- Cs2TeI4Br2 (I4/mmm): r²SCAN+rVV10 heat of formation -1.05 eV atom⁻¹
- Ti2PbSrO6 (P4mm): HSE06 heat of formation -2.81 eV atom⁻¹
- OsGd2O7 (P-1): r2SCAN heat of formation -2.31 eV atom⁻¹
- MgBCH (Pca21): r2SCAN heat of formation -0.22 eV atom⁻¹
- Ba2CuWO6 (I4/m): PBE heat of formation -2.23 eV atom⁻¹
- NbZrLiN3 (Imm2): PBEsol heat of formation -1.40 eV atom⁻¹
- GaAlCdS4 (I-4): LDA heat of formation -0.93 eV atom⁻¹
- BaAl2Se2S2 (Cccm): HSE06 heat of formation -1.58 eV atom⁻¹
- Zn2Rh3Ge (P-3m1): r2SCAN heat of formation -0.57 eV atom⁻¹
- defect chalcopyrite Ga2MgSe4: PBE heat of formation -0.79 eV atom⁻¹
- WF3 (Im-3): r²SCAN+U+rVV10 heat of formation -2.48 eV atom⁻¹
- PaCo2 (Fd-3m): r2SCAN heat of formation -0.19 eV atom⁻¹
- CeZr2N4 (R-3m): r2SCAN heat of formation -1.72 eV atom⁻¹
- PbBa (P4/mmm): PBE heat of formation -0.53 eV atom⁻¹ [observed: PbBa (Cmcm): formation enthalpy = -36 kcal/mol (298 K)]
- O3-TiNaO2: r2SCAN heat of formation -2.70 eV atom⁻¹
- TiSnSi2O8 (P3m1): MACE-MPA-0 (machine-learned potential) heat of formation -2.60 eV atom⁻¹